First-principles data

Q: What does r2SCAN+rVV10 give for P-6m2 WC(10-10) on P6/mmm YSi2(10-10), fit 3?
A: The work of separation is 3.56 J/m², the shortest distance across is 1.91 Å and the contact potential is 0.991 eV.

Q: What does r2SCAN+rVV10 give for rhombohedral KPrO2(10-14)/cubic SnTe(110)?
A: The work of separation is 0.55 J/m², the shortest distance across is 2.05 Å and the interface dipole is -1.84 eV.

Q: What does r2SCAN+rVV10 give for tetragonal TiAl(101)/fcc Al(111)?
A: The work of separation is 3.22 J/m², the shortest distance across is 2.77 Å and the contact potential is 0.31 eV.

Q: What does r2SCAN+rVV10 give for sillenite Bi12GeO20(110)/tetragonal AlInAs2(112) [zincblende (110)]?
A: The work of separation is 0.764 J/m², the shortest distance across is 1.76 Å and the interface dipole is -1.29 eV.

Task: estimate the r2SCAN+rVV10 result for orthorhombic MoO3(100)/tetragonal CuBSe2(101).
Answer: work of separation 0.542 J/m², shortest distance across 1.87 Å and interface dipole 2.04 eV

Task: estimate the r2SCAN+rVV10 result for bcc Mo(110)/cubic MgAu(110).
Answer: work of separation 3.41 J/m², shortest distance across 2.79 Å and contact potential 0.32 eV

Task: estimate the r2SCAN+rVV10 result for orthorhombic ZnGeN2(100)/orthorhombic ZnSiN2(100).
Answer: work of separation 4.62 J/m², shortest distance across 1.75 Å and interface dipole 0.0814 eV

Q: What does r2SCAN+rVV10 give for tetragonal Sr3SiO5(110)/hexagonal MoS2(0001)?
A: The work of separation is 0.40 J/m², the shortest distance across is 2.81 Å and the interface dipole is -0.85 eV.

Q: What does r2SCAN+rVV10 give for hexagonal Zr(10-10)/orthorhombic Ag2BaSnS4(010) (remark: this method failed a lab check: work of separation)?
A: The work of separation is 2.88 J/m².

Q: What does r2SCAN+rVV10 give for P4/mmm PdHg(101) on P63/mmc Mg(10-11)?
A: The work of separation is 2.16 J/m², the shortest distance across is 2.53 Å and the contact potential is 0.996 eV.

Q: What does r2SCAN+rVV10 give for Pt3Sn(111) bonded to CdF2(111) (remark: this method failed a lab check: a work of adhesion's change between two substrates)?
A: The work of separation is 0.70 J/m², the work of adhesion (at most twice the metal's surface energy) is 0.70 J/m² and the contact angle is 126 degrees.

Task: estimate the r2SCAN+rVV10 result for Fd-3m Si(100) on I4/mmm SrO2(001).
Answer: work of separation 2.84 J/m², shortest distance across 1.57 Å and interface dipole -0.209 eV